First-principles data

orthorhombic NbO₈Ti₂W in Immm was studied in GGA-PBEsol, where its unit cell volume (Z = 2) equals 261.2 Å³.
Within PET-OMat-S (machine-learned potential), CoNi2Si6 in I4/mmm is found to have a unit cell volume of 234.8 Å³ and a number of atoms in the cell of 18.
hexagonal C₂TiW in P6₃/mmc was studied in GGA-PBEsol, where its unit cell volume (Z = 2) equals 79.60 Å³ and its volume per atom equals 9.950 Å³.
Within r2SCAN meta-GGA, cubic OTi₃Zn in Pm3̄m is found to have a unit cell volume (Z = 1) of 68.30 Å³.
orthorhombic Cu₂MnSe₂SiTe₂ in Fmm2 was studied in PBEsol+U, where its unit cell volume (32 atoms) equals 772.3 Å³.
orthorhombic F₆KSrTi in Imma was studied in r2SCAN+U, where its unit cell volume (36 atoms) equals 593.3 Å³.
Within r2SCAN meta-GGA, cubic B₆Hg₄O₁₃ in I4̄3m is found to have a unit cell volume (46 atoms) of 491.7 Å³.
c-elemental silicon was studied in GGA-PBE, where its unit cell volume equals 163.5 Å³ and its number of atoms in the cell equals 8.
Within HSEsol+SOC, orthorhombic AlCu₂Ta in Cmmm is found to have a unit cell volume of 108.9 Å³, a number of formula units Z of 2 and a volume per atom of 13.61 Å³.
rhombohedral Ge₄SSe₂Te in R3m was studied in GGA-PBEsol (remark: doubtful: it relaxed to a cell whose proportions differ from the given one's by over 8%), where its unit cell volume (hexagonal axes) equals 533.3 Å³ and its number of formula units Z equals 3.
Mn3Cu3AsP2 in P-62m was studied in r2SCAN meta-GGA, where its unit cell volume equals 127.2 Å³, its number of formula units Z equals 1 and its volume per atom equals 14.13 Å³.
Within DFT-LDA, tetragonal dichromium boride is found to have a unit cell volume of 107.1 Å³, a number of formula units Z of 4 and a volume per atom of 8.925 Å³.
vacancy-ordered double perovskite Cs₂I₆Pd was studied in r2SCAN+rVV10, where its unit cell volume (Z = 4) equals 1439 Å³.
Within optB86b-vdW, trigonal HfRu₃TaTi in P3m1 is found to have a unit cell volume (Z = 1) of 93.57 Å³ and a volume per atom of 15.60 Å³.
orthorhombic CoCuIrTi in Pmmm was studied in GGA-PBEsol, where its unit cell volume equals 50.05 Å³ and its number of atoms in the cell equals 4.
Within MACE-MPA-0 (machine-learned potential), θ-MnN in I4/mmm is found to have a unit cell volume (Z = 2) of 36.37 Å³ and a volume per atom of 9.093 Å³.